1. CrNbCSi [R3m]: MACE-MPA-0 (machine-learned potential) unit-cell volume (hexagonal axes) 149.4 Å³, number of formula units Z 3, volume per atom 12.45 Å³